Simulation summary

SrCaSn in Pnma, no. 62, calcium on the strontium site (Ca_Sr), growth conditions most conducive to defect formation / r²SCAN with HSE06 band edges / formation energy for E_F in the middle of the band gap: 0.06 eV
brownmillerite Sr₂In₂O₅ in Ima2, no. 46, vacant strontium site (Va_Sr), growth conditions most conducive to defect formation / r²SCAN with HSE06 band edges (remark: further charges may be stable) / formation energy for E_F in the middle of the band gap: 2.34 eV
Ba₂(BO₃)Br in P-3m1, no. 164, selenium dopant on a bromine site (Se_Br), growth conditions most conducive to defect formation / r²SCAN with HSE06 band edges (remark: further charges may be stable) / formation energy for E_F in the middle of the band gap: -0.20 eV
ordered Mg₀.₅Hg₀.₅Se in P-4m2, no. 115, chromium dopant on a magnesium site (Cr_Mg), growth conditions most conducive to defect formation / r²SCAN+rVV10 with HSE06 band edges (remark: further charges may be stable) / formation energy for E_F in the middle of the band gap: 1.01 eV
Mg₂(SeO₃)F₂ in Pnma, no. 62, holmium dopant on a magnesium site (Ho_Mg), growth conditions most conducive to defect formation / r²SCAN with HSE06 band edges / formation energy for E_F in the middle of the band gap: 1.59 eV
C₆H₅K₂NaO₇ in P-1, no. 2, chlorine dopant on an oxygen site (Cl_O), 2i site at (0.41, 0.09, 0.2), in equilibrium with the host's decomposition products / r²SCAN+rVV10 with HSE06 band edges / formation energy for E_F in the middle of the band gap: 2.90 eV
C₂₀H₁₀BF₂N₃S₄ in P-1, no. 2, chlorine dopant on a fluorine site (Cl_F), 2i site at (0.09, 0.82, 0.14), in equilibrium with the host's decomposition products / r²SCAN+rVV10 with HSE06 band edges / formation energy for E_F in the middle of the band gap: 1.08 eV
In(SeO₃)(OH) in P-1, no. 2, chlorine dopant on an oxygen site (Cl_O), Wyckoff position 2i (0.35, 0.88, 0.31), at the chemical potential limit that most favours the defect / r²SCAN with HSE06 band edges / formation energy for E_F in the middle of the band gap: 1.66 eV
scheelite-type RbIO₄, calcium dopant on a rubidium site (Ca_Rb), μ_i fixed by the host's decomposition phases / r²SCAN with HSE06 band edges (remark: further charges may be stable) / formation energy for E_F in the middle of the band gap: 0.19 eV
SiSe₂ in I4/mcm, no. 140, vacant selenium site (Va_Se), growth conditions most conducive to defect formation / r²SCAN+rVV10 with HSE06 band edges / formation energy for E_F in the middle of the band gap: 1.65 eV
BaMg5As4 in P-3m1, Cr on Mg's site, site 2d at 1/3 2/3 0.21, in the growth that favours it most / r²SCAN with HSE06 band edges / formation energy for E_F in the middle of the band gap: 0.86 eV
AgCuHgGeS4 in I-4, V on Cu's site, in the growth that favours it most / r²SCAN with HSE06 band edges (remark: further charges may be stable) / formation energy for E_F in the middle of the band gap: 1.01 eV